{"formula": "Cu3MgCo4O12", "sg": "Im-3", "xc": "r²SCAN+U", "E_hull [meV atom⁻¹]": 130, "total DOS at the Fermi energy [per eV per atom]": 0.35, "unrenormalized Sommerfeld coefficient γ0 [mJ/(mol K²)]": 16.4, "ρ [g/cm³]": 6.10}